Simulation summary

1. Tl2Ca3O6 [Pbam]: r2SCAN meta-GGA energy above hull 0.0 meV/atom, cohesive energy 4.63 eV/atom, density 6.68 g/cm³, formation energy with spin-orbit coupling -2.116 eV/atom
2. YNpCl6 [C2, No. 5]: r2SCAN+rVV10 energy above hull 88 meV/atom, cohesive energy 4.67 eV/atom, density 3.58 g/cm³, formation energy with spin-orbit coupling -2.498 eV/atom
3. Na6WO6 [R-3, No. 148]: r2SCAN meta-GGA energy above hull 5 meV/atom, cohesive energy 4.40 eV/atom, density 4.17 g/cm³, formation energy with spin-orbit coupling -1.977 eV/atom
4. Sr2ZnHfS5 [Cmc2_1, No. 36]: r2SCAN meta-GGA energy above hull 24 meV/atom, cohesive energy 4.82 eV/atom, density 4.69 g/cm³, formation energy with spin-orbit coupling -1.906 eV/atom
5. BaAgAuSnSe4 [C2]: r2SCAN+rVV10 energy above hull 13 meV/atom, cohesive energy 3.77 eV/atom, density 6.41 g/cm³, formation energy with spin-orbit coupling -0.824 eV/atom
6. Tl3PaF7 [Cm, No. 8]: r2SCAN meta-GGA energy above hull 46 meV/atom, cohesive energy 4.65 eV/atom, density 7.19 g/cm³, formation energy with spin-orbit coupling -2.889 eV/atom
7. C13H19NO5 [P2_1, No. 4]: r2SCAN+rVV10 energy above hull 239 meV/atom, cohesive energy 4.58 eV/atom, density 1.40 g/cm³
8. KMnVTe3 [P2_1/m, No. 11]: r2SCAN+rVV10 energy above hull 37 meV/atom, cohesive energy 3.57 eV/atom, density 4.94 g/cm³, formation energy with spin-orbit coupling -0.755 eV/atom
9. TeF4 [P2_12_12_1, No. 19]: r2SCAN+rVV10 energy above hull 0.0 meV/atom, cohesive energy 3.48 eV/atom, density 4.78 g/cm³, formation energy with spin-orbit coupling -2.257 eV/atom; vs measured: density 4.22 g/cm³ (orthorhombic, single crystal, pycnometry), formation enthalpy -1032.2 kJ/mol (298 K)
10. RbCoBr2F [P2_1/m, No. 11]: r2SCAN+U+rVV10 energy above hull 67 meV/atom, density 4.36 g/cm³
11. KNa3Np2S6 [C2/m, No. 12]: r2SCAN meta-GGA energy above hull 72 meV/atom, cohesive energy 4.23 eV/atom, density 4.39 g/cm³, formation energy with spin-orbit coupling -1.685 eV/atom
12. Y3RuO7 [Amm2]: r2SCAN meta-GGA energy above hull 0.0 meV/atom, cohesive energy 6.55 eV/atom, density 5.68 g/cm³
13. BeZnGe2As4 [I-4, No. 82]: r2SCAN meta-GGA energy above hull 9 meV/atom, cohesive energy 3.29 eV/atom, density 5.10 g/cm³
14. glaserite-type Tl2MoO4 [P-3m1]: r2SCAN meta-GGA energy above hull 9 meV/atom, cohesive energy 4.69 eV/atom, density 6.83 g/cm³, formation energy with spin-orbit coupling -1.614 eV/atom
15. K2PbHgF8 [P2/m, No. 10]: r2SCAN meta-GGA energy above hull 23 meV/atom, cohesive energy 3.35 eV/atom, density 5.10 g/cm³, formation energy with spin-orbit coupling -2.320 eV/atom
16. CaNiF5 [C2/c, No. 15]: r2SCAN+U energy above hull 0.0 meV/atom, density 3.37 g/cm³